{"compound": "orthorhombic cesium sulfide (Cs2S3)", "space_group": "#36", "method": "G₀W₀@r2SCAN", "G0W0-corrected r2SCAN minimum direct band gap [eV]": 3.44, "r2SCAN-based G0W0 direct–fundamental gap difference [eV]": 0.05}
{"compound": "CaAuBi", "space_group": "F-43m", "method": "DFT (r2SCAN)", "density [g/cc]": 8.99, "E_hull (compound itself excluded from the hull) [meV per atom]": -102, "atomisation energy per atom [eV per atom]": 3.41, "DOS at the Fermi level [per eV per atom]": 0.09}